Computed values

r2SCAN meta-GGA run on GdMgGa (No. 189) finished: cell volume = 206.7 Å³, number of formula units Z = 3
r2SCAN meta-GGA run on Ca2Ga2In (No. 71) finished: unit cell volume (Z = 2) = 248.7 Å³
DFT (PBEsol) run on WTiC2 (No. 187) finished: cell volume V (Z = 1) = 47.09 Å³
r2SCAN meta-GGA run on Li2Ti2ON2 (No. 166) finished: conventional cell volume (hexagonal axes, Z = 3) = 189.6 Å³
DFT (PBEsol) run on ordered Li2TlAlSe0.5S3.5 (No. 1) finished: cell volume V (16 atoms) = 350.7 Å³
r²SCAN+rVV10 run on CaEuCdSb2 (No. 36) finished: volume of the conventional unit cell (Z = 4) = 611.6 Å³
SevenNet-l3i5 (machine-learned potential) run on α-quartz silicon(IV) oxide finished: cell volume V (9 atoms) = 120.8 Å³
EAM (force field) run on Ti5Al4 (No. 193) finished: unit-cell volume (18 atoms) = 325.4 Å³
r2SCAN meta-GGA run on Al3VO7 (No. 160) finished: volume of the unit cell (hexagonal axes, Z = 3) = 360.7 Å³
LDA+U run on KBiTi2O6 (No. 146) finished: volume of the conventional unit cell (hexagonal axes) = 358.6 Å³, number of atoms in the cell = 30
DFT (PBEsol) run on SrZrSO6 (No. 149) finished: unit-cell volume (Z = 1) = 116.6 Å³
DFT (PBEsol) run on vanadium aluminium carbide MAX phase (No. 194) finished: cell volume (8 atoms) = 93.44 Å³, volume per atom = 11.68 Å³